Calculated properties

compound  case  functional  remark  (2+/+) charge transition level above the VBM [eV]  (2+/+) charge transition level below the CBM [eV]  (+/0) charge transition level above the VBM [eV]  (+/0) charge transition level below the CBM [eV]
CaAl2Si2-type Mg2BaAs2  Mg_i  r2SCAN+rVV10 with HSE06 band edges  further charges may be stable  1.57  0.10  1.64  0.03